At the PBE level, Ga₂InO₆Sc (R3, #146) shows a unit cell volume (hexagonal axes, Z = 3) of 336.5 Å³. According to AM05, KNbO₄Rb₂ (I-42m, #121) has a unit cell volume of 379.0 Å³, a number of formula units Z of 2 and a volume per atom of 23.69 Å³. At the PBEsol level, C₇Si₅ (C2, #5) shows a unit cell volume of 232.4 Å³ and a number of atoms in the cell of 24. At the r²SCAN+rVV10 level, Cd₂In₃VZn (C2/m, #12) shows a unit cell volume of 289.7 Å³, a number of atoms in the cell of 14 and a volume per atom of 20.69 Å³. According to LDA, AsB₃PSb (P3m1, #156) has a unit cell volume of 83.87 Å³ and a number of atoms in the cell of 6. According to r2SCAN, Co₂Fe₂Rh (R-3m, #166) has a unit cell volume (hexagonal axes, 15 atoms) of 181.5 Å³. According to SevenNet-l3i5 (machine-learned potential), Ga₂PtRh₃ (P2/m, #10) has a unit cell volume of 87.25 Å³ and a number of formula units Z of 1. According to LDA, HfMo₂N₆W₃ (P-3m1, #164) has a unit cell volume (12 atoms) of 119.7 Å³ and a volume per atom of 9.976 Å³. According to PBE, B₂O₅Pb₂ (P-1, #2) has a unit cell volume of 269.5 Å³ and a number of atoms in the cell of 18. At the PET-OMAD-S (machine-learned potential) level, PtPdSi (P-62m) shows a unit cell volume (9 atoms) of 127.6 Å³. According to r2SCAN, C₃Nb₃Pd₄ (P-3, #147) has a unit cell volume (Z = 4) of 524.8 Å³. According to r2SCAN, LiV3O8 (P21/m) has a unit cell volume (24 atoms) of 269.3 Å³ and a volume per atom of 11.22 Å³. According to LDA, S₃TaTl (Pnma, #62) has a unit cell volume (20 atoms) of 427.6 Å³. At the SevenNet-l3i5 (machine-learned potential) level, BaCa₃O₄ (Pm-3m, #221) shows a unit cell volume of 133.3 Å³ and a number of atoms in the cell of 8. At the r2SCAN level, BaO₃Sn (R-3, #148) shows a unit cell volume (hexagonal axes) of 485.4 Å³ and a number of formula units Z of 6. According to r²SCAN+D3(BJ)-ATM, GeO₈SiZr₂ (I-4m2, #119) has a unit cell volume of 271.6 Å³ and a number of formula units Z of 2.